Calculated properties

compound; space group; case; theory; VBM depth below vacuum (semi-local functional) [eV]; surface electron affinity (semilocal DFT) [eV]
BaZrN₂; P4/nmm, No. 129; (001) face; r²SCAN+rVV10; 2.29; 0.86